Crystal  Space group  Functional  Volume of the conventional unit cell [Å³]  Number of formula units Z
NH4C4H4(CH2O2N)  P-1  r2SCAN+rVV10  316.5  2